Calculations on RuNi$_{5}$ (No. 65) with r2SCAN + spin-orbit coupling yield an anisotropy constant K of 1.47 MJ/m³, a magnetic anisotropy energy (MAE) of 0.10 meV per magnetic atom, a μ₀H_a of 3.8 T, a magnetic hardness parameter of 1.41, a BH_max limit of 186 kJ/m³ and a μ₀M_spin of 0.97 T. Calculations on Cu$_{5}$Ni$_{4}$Co (No. 12) with r2SCAN + spin-orbit coupling yield an anisotropy constant K of 0.14 MJ/m³, a magnetic anisotropy energy (MAE) of 0.099 meV per magnetic atom, a μ₀H_a of 0.90 T, a magnetic hardness parameter of 1.06, a BH_max limit of 32 kJ/m³ and a μ₀M_spin of 0.40 T. Calculations on MnCd$_{2}$Tl$_{3}$Cl$_{9}$ (No. 164) with r2SCAN + spin-orbit coupling yield an anisotropy constant K of 0.0032 MJ/m³ and a magnetic anisotropy energy (MAE) of 0.0079 meV per magnetic atom. With r2SCAN + spin-orbit coupling, we obtain for SnTiMnO$_{6}$ (No. 102) an anisotropy constant K of -0.094 MJ/m³ and a magnetic anisotropy energy (MAE) of -0.056 meV per magnetic atom. With r2SCAN + spin-orbit coupling, we obtain for Pt$_{3}$Ni (No. 59) an anisotropy constant K of 4.29 MJ/m³, a magnetic anisotropy energy (MAE) of 1.5 meV per magnetic atom, a μ₀H_a of 29 T, a magnetic hardness parameter of 6.23, a BH_max limit of 28 kJ/m³ and a μ₀M_spin of 0.37 T. With r2SCAN + spin-orbit coupling, we obtain for Co$_{2}$La$_{5}$Te (No. 140) an anisotropy constant K of 0.41 MJ/m³ and a magnetic anisotropy energy (MAE) of 0.29 meV per magnetic atom. Calculations on Ru$_{2}$SrO$_{6}$ (No. 193) with r2SCAN + spin-orbit coupling yield an anisotropy constant K of 3.29 MJ/m³ and a magnetic anisotropy energy (MAE) of 1.3 meV per magnetic atom. Calculations on Fe6CoRh5 (Immm) with r2SCAN + spin-orbit coupling yield an anisotropy constant K of 0.036 MJ/m³, a magnetic anisotropy energy (MAE) of 0.0051 meV per magnetic atom and a μ₀M_spin of 1.98 T. Calculations on CaMnP2O7 (P-1) with r2SCAN + spin-orbit coupling yield an anisotropy constant K of 0.055 MJ/m³ and a magnetic anisotropy energy (MAE) of 0.045 meV per magnetic atom. Calculations on hexagonal Y6MnAs2 (P-62m) with r2SCAN + spin-orbit coupling yield an anisotropy constant K of -0.17 MJ/m³, a magnetic anisotropy energy (MAE) of -0.24 meV per magnetic atom and a μ₀M_spin of 0.07 T. Calculations on TaCo2Pd (P4/mmm) with r2SCAN + spin-orbit coupling yield an anisotropy constant K of 0.41 MJ/m³, a magnetic anisotropy energy (MAE) of 0.067 meV per magnetic atom and a μ₀M_spin of 0.20 T. With r2SCAN + spin-orbit coupling, we obtain for rhombohedral SrMn(SeO4)2 (R-3) an anisotropy constant K of -0.093 MJ/m³, a magnetic anisotropy energy (MAE) of -0.092 meV per magnetic atom and a μ₀M_spin of 0.37 T. Calculations on Fe$_{12}$CaB$_{6}$ (No. 166) with r2SCAN + spin-orbit coupling yield an anisotropy constant K of -0.46 MJ/m³, a magnetic anisotropy energy (MAE) of -0.048 meV per magnetic atom and a μ₀M_spin of 1.55 T. With r2SCAN + spin-orbit coupling, we obtain for PdCo$_{2}$V$_{2}$ (No. 127) an anisotropy constant K of 0.28 MJ/m³ and a magnetic anisotropy energy (MAE) of 0.053 meV per magnetic atom. Calculations on CoLi$_{4}$GeO$_{6}$ (No. 5) with r2SCAN + spin-orbit coupling yield an anisotropy constant K of 0.43 MJ/m³, a magnetic anisotropy energy (MAE) of 0.27 meV per magnetic atom and a μ₀M_spin of 0.12 T. Calculations on Zr2Co3Ni (R-3m) with r2SCAN + spin-orbit coupling yield an anisotropy constant K of -0.95 MJ/m³, a magnetic anisotropy energy (MAE) of -0.17 meV per magnetic atom and a μ₀M_spin of 0.46 T. Calculations on MnSrN$_{2}$ (No. 14) with r2SCAN + spin-orbit coupling yield an anisotropy constant K of 0.24 MJ/m³ and a magnetic anisotropy energy (MAE) of 0.087 meV per magnetic atom. Calculations on Ir$_{2}$Fe$_{3}$Y$_{2}$B$_{4}$ (No. 69) with r2SCAN + spin-orbit coupling yield an anisotropy constant K of 0.51 MJ/m³ and a magnetic anisotropy energy (MAE) of 0.44 meV per magnetic atom. Calculations on Ti$_{4}$MnN$_{5}$ (No. 87) with r2SCAN + spin-orbit coupling yield an anisotropy constant K of 0.12 MJ/m³ and a magnetic anisotropy energy (MAE) of 0.071 meV per magnetic atom. Calculations on Ir$_{2}$NiCo (No. 12) with r2SCAN + spin-orbit coupling yield an anisotropy constant K of 11.2 MJ/m³, a magnetic anisotropy energy (MAE) of 1.8 meV per magnetic atom, a μ₀H_a of 34 T, a magnetic hardness parameter of 4.57, a BH_max limit of 134 kJ/m³ and a μ₀M_spin of 0.82 T. With r2SCAN + spin-orbit coupling, we obtain for α-manganese monoselenide (No. 225) an anisotropy constant K of -0.66 MJ/m³ and a magnetic anisotropy energy (MAE) of -0.16 meV per magnetic atom. With r2SCAN + spin-orbit coupling, we obtain for La3MnBi5 (P63/mcm) an anisotropy constant K of -4.00 MJ/m³, a magnetic anisotropy energy (MAE) of -6.7 meV per magnetic atom and a μ₀M_spin of 0.16 T. With r2SCAN + spin-orbit coupling, we obtain for Co$_{7}$Fe (No. 69) an anisotropy constant K of 0.13 MJ/m³, a magnetic anisotropy energy (MAE) of 0.0088 meV per magnetic atom, a μ₀H_a of 0.16 T, a magnetic hardness parameter of 0.20, a BH_max limit of 237 kJ/m³ and a μ₀M_spin of 2.05 T. Calculations on MnPt6Sb (P4/mmm) with r2SCAN + spin-orbit coupling yield an anisotropy constant K of 2.79 MJ/m³ and a magnetic anisotropy energy (MAE) of 2.2 meV per magnetic atom. Calculations on GaCuCoSc (No. 216) with r2SCAN + spin-orbit coupling yield an anisotropy constant K of -0.15 MJ/m³ and a magnetic anisotropy energy (MAE) of -0.052 meV per magnetic atom. With r2SCAN + spin-orbit coupling, we obtain for GaFeSc (No. 12) an anisotropy constant K of 0.17 MJ/m³, a magnetic anisotropy energy (MAE) of 0.052 meV per magnetic atom, a μ₀H_a of 1.0 T, a magnetic hardness parameter of 1.09, a BH_max limit of 36 kJ/m³ and a μ₀M_spin of 0.42 T. Calculations on IrKCsF$_{6}$ (No. 149) with r2SCAN + spin-orbit coupling yield an anisotropy constant K of -5.99 MJ/m³, a magnetic anisotropy energy (MAE) of -7.5 meV per magnetic atom and a μ₀M_spin of 0.06 T. With r2SCAN + spin-orbit coupling, we obtain for PdFe$_{2}$Nb$_{8}$Sb$_{4}$ (No. 121) an anisotropy constant K of 1.38 MJ/m³ and a magnetic anisotropy energy (MAE) of 1.2 meV per magnetic atom. With r2SCAN + spin-orbit coupling, we obtain for Mn2NiGaC (P4/mmm) an anisotropy constant K of 0.91 MJ/m³ and a magnetic anisotropy energy (MAE) of 0.17 meV per magnetic atom. Calculations on La2MnRu2 (Immm) with r2SCAN + spin-orbit coupling yield an anisotropy constant K of 0.68 MJ/m³ and a magnetic anisotropy energy (MAE) of 0.46 meV per magnetic atom. With r2SCAN + spin-orbit coupling, we obtain for GaMnCrN (No. 164) an anisotropy constant K of 0.35 MJ/m³ and a magnetic anisotropy energy (MAE) of 0.052 meV per magnetic atom. Calculations on KMnAsCl6 (P312) with r2SCAN + spin-orbit coupling yield an anisotropy constant K of 0.013 MJ/m³ and a magnetic anisotropy energy (MAE) of 0.020 meV per magnetic atom.